compound & space group & theory & result \\
\hline
W7Mo & C2/m, No. 12 & PBE & unit cell volume 257.1 Å³; number of formula units Z 2 \\
Cs2Cd3Te4 & Ibam, No. 72 & LAK & unit cell volume (36 atoms) 1483 Å³ \\
RhPtO4 & Cmmm & MACE-MPA-0 (machine-learned potential) & unit cell volume 133.7 Å³; number of atoms in the cell 12 \\
Cd2SSe & P3m1 & PBEsol & unit cell volume 105.9 Å³; number of formula units Z 1 \\
Zr4OsRu3Fe4Sn4 & P-43m & HISS & unit cell volume 249.2 Å³; number of atoms in the cell 16 \\
Ni5Sb4Se & P63/mmc, No. 194 & r²SCAN & unit cell volume (Z = 2) 336.6 Å³ \\
Ba2SrSTeSe & Pm, No. 6 & PBEsol & unit cell volume (Z = 2) 414.4 Å³ \\
Sr2SnBi2 & Cmc21, No. 36 & r²SCAN0 & unit cell volume (20 atoms) 725.2 Å³ \\
AcLaTl2Se3S & Pm & SG4 & unit cell volume 249.1 Å³; number of atoms in the cell 8 \\
Al3GaN4 & Pm-3m & r²SCAN & unit cell volume 68.30 Å³; number of atoms in the cell 8 \\
RePt9 & P-6m2, No. 187 & LDA & unit cell volume 147.1 Å³; number of formula units Z 1 \\
B4SbAs3 & P-43m, No. 215 & GFN1-xTB (tight binding) & unit cell volume (Z = 1) 110.7 Å³ \\